1. HfSi3C2Ge2 (No. 156): GFN1-xTB (tight binding) conventional cell volume (8 atoms) 132.9 Å³
2. CdO (No. 160): vdW-DF conventional cell volume (hexagonal axes, Z = 9) 311.5 Å³
3. MnNbSe5 (No. 11): r2SCAN+rVV10 unit cell volume (14 atoms) 308.4 Å³, volume per atom 22.03 Å³
4. SrY2Ge2 (No. 127): r2SCAN meta-GGA volume of the conventional unit cell 263.5 Å³, number of formula units Z 2, volume per atom 26.35 Å³